Computed values

Crystal & Symmetry & Functional & Result \\
\hline
tetragonal C24H20O4PRe & No. 82 & r2SCAN+rVV10 & unit-cell volume (Z = 2) 1025 Å³ \\
tetragonal Ga4Mg4NP3 & No. 107 & PET-OMAD-S (machine-learned potential) & conventional cell volume 421.5 Å³; number of formula units Z 2 \\